Simulation summary

[perturbation theory (r2SCAN)] Cu2CdGeSe2S2 (No. 5): electronic permittivity, as AMSET was given it = 9.7
[perturbation theory (r2SCAN)] PtS2 (No. 164), temperature: 600, bands: hse06, carriers: holes, doping: 19: electronic permittivity, as AMSET was given it = 14.9
[perturbation theory (r2SCAN)] sulvanite-type Cu3NbTe4, temperature: 900, bands: hse06, carriers: electrons, doping: 19: electronic permittivity, as AMSET was given it = 9.0
[perturbation theory (r2SCAN)] chalcopyrite CuGaTe2, temperature: 600, bands: hse06, carriers: electrons, doping: 19: electronic permittivity, as AMSET was given it = 11.7